Calculated properties

compound  space group  case  functional  lowest zone-center optical phonon frequency (negative if imaginary) [cm^-1]
ZrSn2S5Se  P3m1  -1.6% biaxial strain in the (0001) plane  rVV10  21.10